AcPd2Ge2 [C2/c] by DFT-r2SCAN => mass density 9.11 g/cm^3, ΔE vs. competing phases 48 meV atom⁻¹, cohesion energy 4.70 eV per atom, DOS(EF) 0.51 per eV per atom
LaRuRhPt3 [Imma] by DFT-PBEsol => E_f -0.48 eV per atom
GaN, C on the Ga site paired with P on the N site by DFT-HSE06 (remark: C_Ga–P_N(+5) may not be converged; C_Ga–P_N can rearrange into a lower defect) => metastable (+5/+4) thermodynamic transition level above the valence band edge 0.78 eV, metastable (+5/+4) thermodynamic transition level below the conduction band edge 2.42 eV
KTaSe2 [P63/mmc] by DFT-HSE06 => volume 22.4 A^3/atom